| Compound | Symmetry | System | Functional | Result |
|---|---|---|---|---|
| chalcopyrite GaLiTe2 | - | electrons as charge carriers | r2SCAN + SOC | Seebeck coefficient (1e+18 cm⁻³ doping, 300 K) -564 uV/K; Seebeck coefficient (1e+19 cm⁻³ doping, 300 K) -367 uV/K; Seebeck coefficient (1e+20 cm⁻³ doping, 300 K) -187 uV/K; Seebeck coefficient (1e+21 cm⁻³ doping, 300 K) -73 uV/K |
| Al2Ca2S5 | #164 | keeping the Ca2Al2Se5 lattice | r2SCAN+D3(BJ) | elastic stiffness constant C44 4.72 GPa |